r2SCAN meta-GGA predicts that monoclinic GaAl2P3 (space group Cc) (at 600 K) has a lattice thermal conductivity along the a axis within a single 100 nm grain of 7.5 W m-1 K-1, a b-axis κph within one 100 nm crystallite of 6.6 W m-1 K-1 and a lattice thermal conductivity along the c axis within a single 100 nm grain of 7.9 W m-1 K-1.

r²SCAN+rVV10 gives monoclinic Ba2Cu2ZrSe5 (space group C2/m) (at 300 K) a lattice thermal conductivity along the a axis within a single 100 nm grain of 0.97 W m-1 K-1, a b-axis κph within one 100 nm crystallite of 2.0 W m-1 K-1 and a lattice thermal conductivity along the c axis within a single 100 nm grain of 0.78 W m-1 K-1.